DFT results

At the r²SCAN+U level, Tl3MoF6 [C2/m] shows a volume of the conventional unit cell of 383.0 Å³ and a number of formula units Z of 2.
According to DFT-r2SCAN, In<sub>5</sub>N<sub>2</sub>As<sub>2</sub>Sb [R3m] has a volume of the conventional unit cell (hexagonal axes, 30 atoms) of 721.8 Å³.
According to DFT-PBEsol, K<sub>4</sub>Au<sub>2</sub>PBi [Amm2] has a volume of the conventional unit cell of 499.8 Å³, a number of atoms in the cell of 16 and a volume per atom of 31.24 Å³.
At the DFT-r2SCAN level, BaMnAsF [P4/nmm] shows a volume of the conventional unit cell (Z = 2) of 174.9 Å³.
According to DFT-r2SCAN, FePS [P21/c] has a volume of the conventional unit cell of 158.3 Å³ and a number of atoms in the cell of 12.
At the DFT-PBEsol level, cubic zirconium oxide sulfide shows a volume of the conventional unit cell (Z = 4) of 183.2 Å³.
At the DFT-r2SCAN level, CsLiCd<sub>3</sub>O<sub>4</sub> [Cm] shows a volume of the conventional unit cell (Z = 2) of 287.6 Å³.
At the DFT-r2SCAN level, NiIn<sub>5</sub> [I4/mcm] shows a volume of the conventional unit cell (24 atoms) of 533.6 Å³.
At the DFT-r2SCAN level, CsTlTeSe2 [C2/m] shows a volume of the conventional unit cell (20 atoms) of 743.8 Å³.
According to r²SCAN+rVV10, defect chalcopyrite mercury indium selenide has a volume of the conventional unit cell (14 atoms) of 399.7 Å³.
At the SevenNet-0 (machine-learned potential) level, Ti3Al [P63/mmc] shows a volume of the conventional unit cell (8 atoms) of 132.9 Å³ and a volume per atom of 16.61 Å³.
At the DFT (LDA) level, Al<sub>5</sub>Zn [P-6m2] shows a volume of the conventional unit cell of 92.25 Å³ and a number of formula units Z of 1.